Calculated properties

Crystal, Symmetry, Theory, V_zz(Sc) [×10²¹ V/m²], Sc-site field-gradient asymmetry parameter, Size of the Sc NMR quadrupolar coupling C_Q [MHz], Maximum scandium nuclear quadrupole resonance (NQR) frequency [MHz]
Mg5Sc, No. 65, r2SCAN, -1.76, 0.12, 9.37, 2.00